DFT results

YAl (Pm-3m) by DFT-PBEsol -> electrical resistivity anisotropy ratio (max/min) 1.00, smallest principal value of the phonon-limited resistivity tensor at 300 K 20.42 uOhm cm, electrical resistivity of a square nanowire 8 nm wide at 300 K 46.0 uOhm cm, electron momentum relaxation time at 300 K (Drude model) 18.4 fs, plasma frequency (PBEsol) 3.61 eV, phonon-limited electrical resistivity at 77 K from the Ziman formula 3.60 uOhm cm